Q: What does r2SCAN+rVV10 give for Cs3Mo2I9 (space group P-3m1)?
A: The density is 5.09 g/cm³, the energy above competing phases is 52 meV/atom and the cohesive energy is 2.93 eV/atom.

Q: What does r2SCAN+rVV10 give for monoclinic HgCuO2 (space group No. 12)?
A: The density is 9.15 g/cm³, the energy above competing phases is 29 meV/atom and the cohesive energy is 3.23 eV/atom.

Task: estimate the r2SCAN+rVV10 result for cubic U3SrK4O12 (space group No. 229).
Answer: density 5.86 g/cm³, energy above competing phases -6 meV/atom and cohesive energy 5.96 eV/atom

Q: What does r2SCAN give for Co6ZnGa (space group Fm-3m)?
A: The density is 8.81 g/cm³, the energy above competing phases is 93 meV/atom, the cohesive energy is 4.05 eV/atom and the states at Fermi level is 1.01 per eV per atom.

Task: estimate the r2SCAN+D4 result for monoclinic BiCl3 (space group No. 14).
Answer: density 4.98 g/cm³
Experimentally, BiCl3 (phase not stated) has a density of 4.7 g/cm³ (298 K).

Task: estimate the r2SCAN result for Ca2PdH4 (space group I4mm).
Answer: density 3.59 g/cm³, cohesive energy 3.01 eV/atom and states at Fermi level 0.346 per eV per atom

Q: What does r2SCAN+rVV10 give for SbTeI (space group P63mc)?
A: The density is 5.72 g/cm³, the energy above competing phases is -27 meV/atom and the cohesive energy is 2.51 eV/atom.
Experimentally, SbTeI (orthorhombic) has a density of 5.96 g/cm³ (X-ray density).

Q: What does r2SCAN+rVV10 give for CsLaS2 (space group R3m)?
A: The density is 4.30 g/cm³, the energy above competing phases is 35 meV/atom and the cohesive energy is 4.94 eV/atom.